- tetragonal Bi2 Na4 S1 (space group I4/mmm): r2SCAN+rVV10 magnetic moment per formula unit 0.00 μB
- PaUCo2 (space group P2221): r²SCAN magnetic moment per formula unit 0.00 μB
- triclinic Hf7 N4 O8 (space group P-1): r2SCAN+rVV10 magnetic moment per formula unit 0.00 μB
- orthorhombic Ga1 Ru6 V5 (space group Cmmm): r²SCAN magnetic moment per formula unit 2.99 μB